Computed values

BiCoO5V (P-1) / HSE06 / theoretical bandgap energy: 3.46 eV
BiSbTe3 (R3m) / r2SCAN+SOC (remark: The undoped crystal's own electrons and holes change the coefficient by 10 μV/K or more up to 10¹⁹ per cm³ at 300 K, up to 10²⁰ at 600 K and up to 10²⁰ at 900 K, and the second set's often at heavier doping and lower temperature too. Those values hang on the gap, and on giving electrons and holes the same relaxation time. r2SCAN usually makes a gap too narrow. HSE06 gives these bands a gap of 0.06 eV) / 300 K conductivity-to-relaxation-time ratio (undoped): 0.93 ×10¹⁸ per Ω m s / 600 K conductivity-to-relaxation-time ratio (undoped): 4.0 ×10¹⁸ per Ω m s / 900 K conductivity-to-relaxation-time ratio (undoped): 8.3 ×10¹⁸ per Ω m s
UTiNb2O10 (Fddd), temperature: 300, mass of: U, mass: 93.0 / Boltzmann equation in the hybrid HSE06, with U's mass set to 93 / proportion of lattice thermal conductivity due to interband phonon tunnelling at 300 K (Boltzmann transport, HSE06, modified mass for one element): 23.20 % / HSE06-BTE ratio of four-phonon to total scattering for heat-conducting modes at T = 300 K, with the mass of one atomic species altered: 10.5 % / phonon mean free path at 50% cumulative lattice thermal conductivity at 300 K (BTE, HSE06, one element's mass changed): 14.7 nm / a-axis phonon thermal conductivity κ_ph at T = 300 K from HSE06 Boltzmann transport with one element's mass artificially changed: 4.14 W m⁻¹ K⁻¹ / HSE06 phonon thermal conductivity in the b direction at 300 K from Boltzmann transport theory with one element's mass artificially altered: 3.90 W m⁻¹ K⁻¹ / κ_lat,c (300 K, BTE, HSE06, mass substitution on one element): 3.06 W m⁻¹ K⁻¹
LaBiO4 (P21/c) / r2SCAN+SOC (remark: The undoped crystal's own electrons and holes change the coefficient by 10 μV/K or more up to 10¹⁸ per cm³ at 900 K, and the second set's often at heavier doping and lower temperature too. Those values hang on the gap, and on giving electrons and holes the same relaxation time. r2SCAN usually makes a gap too narrow. HSE06 gives these bands a gap of 2.23 eV) / thermopower S (undoped, best-conducting direction, 900 K): -705 μV K⁻¹ / undoped Seebeck coefficient along the second-best conducting direction at 900 K: -659 μV K⁻¹ / zero-doping Seebeck coefficient at 900 K in the third most conductive principal direction: -679 μV K⁻¹
Ca3LuO12Ti4 (Pm) / HSE06 / theoretical bandgap E_g for a single spin orientation: 4.59 eV
AsO6SrV (P-31c) / r2SCAN / vanadium 3d occupation number per atom: 2.8 / centroid of the occupied V 3d PDOS (E_VBM = 0): -3.05 eV / arsenic 4s occupation number per atom: 0.6 / centroid of the occupied As 4s PDOS (E_VBM = 0): -8.40 eV / arsenic 4p occupation number per atom: 1.1 / centroid of the occupied As 4p PDOS (E_VBM = 0): -4.91 eV
CdS3TeZn3 (P3m1), uniaxial strain ε = +0.75% along [1-100] / PBEsol+U / theoretical bandgap energy: 0.25 eV
FeK2O7P2 (P-421m) / r2SCAN+U / magnetization M: 0.00 μB per atom
B2Ir5MgY2 (P4/mbm) / r2SCAN / formation energy per atom: -0.76 eV per atom
Li3BaFeN3 (R-3) / r2SCAN / E_above_hull: 17 meV per atom / E_coh: 3.81 eV per atom / density ρ: 4.11 g/cm3
Be9N10Si3 (Pm), temperature: 300 / r2SCAN+rVV10 / largest principal value of the r2SCAN BTE lattice thermal conductivity tensor at 300 K: 25.01 W m⁻¹ K⁻¹ / average LTC at 300 K excluding isotope scattering, from r2SCAN Boltzmann transport calculations: 19.08 W m⁻¹ K⁻¹ / relative weight of four-phonon processes in the scattering of heat-conducting phonons at 300 K (r2SCAN Boltzmann transport): 7.9 % / Λ_50 at 300 K (phonon BTE, r2SCAN): 38.1 nm / κ_L along a at 300 K (BTE, r2SCAN): 17.00 W m⁻¹ K⁻¹ / b-axis lattice thermal conductivity at 300 K from the Boltzmann transport equation with r2SCAN: 25.01 W m⁻¹ K⁻¹
MgAuZn2 (I-4m2) / r2SCAN / electronic density of states N(E_F) with SO coupling: 0.22 per eV per atom
Ga4Ir5W (P4/mmm) / r2SCAN / stiffness coefficient c11: 474 GPa / stiffness coefficient c12: 134 GPa / stiffness coefficient c13: 215 GPa / stiffness coefficient c33: 314 GPa / stiffness coefficient c44: 102 GPa / stiffness coefficient c66: 91.7 GPa
Fe2NNiPt (P4/mmm) / r2SCAN / magnetization M: 1.32 μB per atom
HgSe2Y3 (P-3m1), face: (0 0 1) / r2SCAN+rVV10 / weighted surface energy of the Wulff shape: 0.93 J/m2 / particle flatness (Wulff model): 1 / particle elongation (Gibbs–Wulff construction): 1.06 / E_f of a 5 nm nanoparticle: -1.366 eV per atom / {001} Wulff area fraction: 0.0 %
CeU4CN4 (R-3m) / HSE06 / theoretical bandgap energy: 0.00 eV